Sb₂O₅ (C2/c, No. 15)
functional: r²SCAN
magnetic moment: 0.00 μB per formula unit